{"formula": "CrP4", "sg": "C2/c", "xc": "DFT-r2SCAN", "plasma energy [eV]": 2.11, "rms electron group velocity at E_F [×10⁵ m/s]": 3.78, "ρ_0 × λ [×10⁻¹⁶ Ω m²]": 47.2, "lowest plasma frequency ω_p [eV]": 0.86, "largest intraband plasma frequency [eV]": 2.73, "ρλ along the most favorable axis [×10⁻¹⁶ Ω m²]": 32.0}
{"formula": "copper manganese selenide CuMnSe4", "sg": "P21/c, no. 14", "xc": "DFT-r2SCAN", "plasma energy [eV]": 2.65, "rms electron group velocity at E_F [×10⁵ m/s]": 4.03, "ρ_0 × λ [×10⁻¹⁶ Ω m²]": 28.8, "lowest plasma frequency ω_p [eV]": 2.48, "largest intraband plasma frequency [eV]": 2.73, "ρλ along the most favorable axis [×10⁻¹⁶ Ω m²]": 27.0}
{"formula": "CaAl", "sg": "Pbcm", "xc": "DFT-r2SCAN", "plasma energy [eV]": 2.53, "rms electron group velocity at E_F [×10⁵ m/s]": 3.03, "ρ_0 × λ [×10⁻¹⁶ Ω m²]": 26.0, "lowest plasma frequency ω_p [eV]": 2.02, "largest intraband plasma frequency [eV]": 2.78, "ρλ along the most favorable axis [×10⁻¹⁶ Ω m²]": 22.5}
{"formula": "calcium ruthenium iridium phosphide CaRuIrP2", "sg": "P3221, no. 154", "xc": "DFT-r2SCAN", "plasma energy [eV]": 1.94, "rms electron group velocity at E_F [×10⁵ m/s]": 2.80, "ρ_0 × λ [×10⁻¹⁶ Ω m²]": 38.5, "lowest plasma frequency ω_p [eV]": 1.41, "largest intraband plasma frequency [eV]": 2.69, "ρλ along the most favorable axis [×10⁻¹⁶ Ω m²]": 21.2}
{"formula": "intermetallic LaYPd3", "sg": "Cmcm, no. 63", "xc": "DFT-r2SCAN", "plasma energy [eV]": 3.15, "rms electron group velocity at E_F [×10⁵ m/s]": 3.86, "ρ_0 × λ [×10⁻¹⁶ Ω m²]": 22.1, "lowest plasma frequency ω_p [eV]": 2.48, "largest intraband plasma frequency [eV]": 3.80, "ρλ along the most favorable axis [×10⁻¹⁶ Ω m²]": 15.7}
{"formula": "Li4AlRhO6", "sg": "C2", "xc": "DFT-r2SCAN", "plasma energy [eV]": 0.56, "rms electron group velocity at E_F [×10⁵ m/s]": 0.87, "ρ_0 × λ [×10⁻¹⁶ Ω m²]": 152, "lowest plasma frequency ω_p [eV]": 0.45, "largest intraband plasma frequency [eV]": 0.64, "ρλ along the most favorable axis [×10⁻¹⁶ Ω m²]": 121}
{"formula": "intermetallic Ti5ZnAl3", "sg": "P63/mcm, no. 193", "xc": "DFT-r2SCAN", "plasma energy [eV]": 2.06, "rms electron group velocity at E_F [×10⁵ m/s]": 2.13, "ρ_0 × λ [×10⁻¹⁶ Ω m²]": 26.8, "lowest plasma frequency ω_p [eV]": 1.54, "largest intraband plasma frequency [eV]": 2.83, "ρλ along the most favorable axis [×10⁻¹⁶ Ω m²]": 15.4}
{"formula": "intermetallic Ti4MoRh3", "sg": "I4/mmm, no. 139", "xc": "DFT-r2SCAN", "plasma energy [eV]": 3.72, "rms electron group velocity at E_F [×10⁵ m/s]": 3.77, "ρ_0 × λ [×10⁻¹⁶ Ω m²]": 14.2, "lowest plasma frequency ω_p [eV]": 3.00, "largest intraband plasma frequency [eV]": 4.03, "ρλ along the most favorable axis [×10⁻¹⁶ Ω m²]": 12.0}